| crystal | method | remark | result |
|---|---|---|---|
| non-crystalline (BaO)0.473(Al2O3)0.212(SiO2)0.315 | r2SCAN with HSE06's shift | a learned potential made the glass | calculated band gap energy by the Tauc method 5.710 eV; real part of the refractive index at 633 nm 1.672 |
| non-crystalline Sb29Te63Se8 (at.%) | r2SCAN with HSE06's shift | a learned potential made the glass; this method failed a lab check: Tauc gap, between like materials | calculated band gap energy by the Tauc method 0.567 eV |
| non-crystalline Ge34Sb34Se32 (at.%) | r2SCAN with HSE06's shift | a learned potential made the glass; this method failed a lab check: Tauc gap, between like materials | calculated band gap energy by the Tauc method 0.411 eV |
| amorphous Si76Al24 oxynitride with 13% N | r2SCAN with HSE06's shift | a learned potential made the glass | calculated band gap energy by the Tauc method 5.917 eV; real part of the refractive index at 633 nm 1.569 |